{"compound": "CuF6Zn", "space_group": "R-3", "method": "r2SCAN", "unscreened Drude plasma frequency ħω_p [eV]": 1.96, "minimum unscreened plasma energy over polarizations [eV]": 1.86, "first (lowest) plasmon energy [eV]": 1.17, "width of the transparent region above the plasmon frequency [eV]": 0.00, "solar-weighted absorptance of an optically thick sample [%]": 70, "visible light transmittance of a 10 nm film [%]": 53}